Calculations on α-Li3BO3 with DFT (PBEsol) yield a unit-cell volume (Z = 4) of 241.4 Å³.
With PET-OMAD-S (machine-learned potential), we obtain for rhombohedral KN3 [R-3m] a unit cell volume (hexagonal axes, Z = 3) of 243.2 Å³.
With MACE-MPA-0+D3(BJ) (machine-learned potential), we obtain for SiO2 [P6222] a cell volume (Z = 3) of 124.3 Å³.
With CHGNet 0.3.0 (machine-learned potential), we obtain for A-type Lu2O3 [P-3m1] a unit cell volume (Z = 1) of 63.53 Å³ and a volume per atom of 12.71 Å³.
Calculations on trigonal Ba2Mg6In [P-3m1] with DFT (PBEsol) yield a conventional cell volume (9 atoms) of 264.7 Å³.
Calculations on spinel Lu2CdSe4 with DFT (PBE) yield a unit cell volume (Z = 8) of 1594 Å³.
With DFT (r2SCAN), we obtain for orthorhombic NbFeNi [Pma2] a unit cell volume of 159.4 Å³, a number of formula units Z of 4 and a volume per atom of 13.28 Å³.
Calculations on tetragonal AgScTe2 [P-4m2] with DFT (PBEsol) yield a volume of the conventional unit cell (4 atoms) of 130.7 Å³ and a volume per atom of 32.68 Å³.
With r²SCAN+rVV10, we obtain for tetragonal Ga2Te5 [I4/m] a cell volume V (14 atoms) of 439.6 Å³.
With DFT (r2SCAN), we obtain for monoclinic In2GaYN4 [Pm] a conventional cell volume of 120.4 Å³ and a number of formula units Z of 1.
With DFT (r2SCAN), we obtain for ilmenite-type ZnMnO3 a unit cell volume (hexagonal axes, 30 atoms) of 291.6 Å³ and a volume per atom of 9.720 Å³.
Calculations on monoclinic Cd2HgSe2S [Cm] with DFT (PBEsol) yield a unit-cell volume (Z = 4) of 652.2 Å³.
Calculations on body-centered cubic Nb with DFT (PBE) yield a unit-cell volume (2 atoms) of 36.12 Å³.
With rVV10, we obtain for InSbS4 [P2/m] a unit cell volume of 140.4 Å³ and a number of formula units Z of 1.
With DFT (PBEsol), we obtain for cubic Al2Ge2O7 [Fd-3m] a unit cell volume of 817.8 Å³ and a number of formula units Z of 8.
With RPBE, we obtain for cubic NaI [F-43m] a conventional cell volume (Z = 4) of 390.5 Å³.
With DFT (PBEsol), we obtain for monoclinic Fe3Mn2Pt4Ni3 [P2/m] (remark: doubtful) a unit cell volume (12 atoms) of 151.9 Å³.
With r²SCAN+U, we obtain for monoclinic NiWSiO6 [P2] a volume of the conventional unit cell (Z = 7) of 726.4 Å³.
With DFT (PBE), we obtain for NdGaO3 [Pm-3m] a volume of the conventional unit cell of 58.33 Å³ and a number of formula units Z of 1.
Calculations on rhombohedral Ag2NiAl4 [R-3m] with hybrid DFT (HSE06) yield a cell volume (hexagonal axes) of 334.5 Å³ and a number of atoms in the cell of 21.
With MACE-MPA-0 (machine-learned potential), we obtain for tetragonal W2Pt4CuNi [P4/nmm] a volume of the unit cell of 231.9 Å³, a number of atoms in the cell of 16 and a volume per atom of 14.49 Å³.
With DFT (r2SCAN), we obtain for hexagonal NaAsO3NH3 [P63] a volume of the unit cell of 185.4 Å³ and a number of atoms in the cell of 18.
Calculations on orthorhombic SnO [Pmn21] with optB88-vdW (remark: doubtful: it relaxed to a cell whose proportions differ from the given one's by over 8%) yield a cell volume (Z = 2) of 76.44 Å³.
With DFT (r2SCAN), we obtain for tetragonal LiLaSnAs [P4/nmm] a unit cell volume (8 atoms) of 194.9 Å³.